First-principles data

With DFT (r2SCAN), we obtain for cubic TiIrP (titanium iridium phosphide) [F-43m] (elements: metals) (remark: another defect is cheaper) a minimum swap energy ΔE_swap over pairs of unlike atoms of 7.46 eV.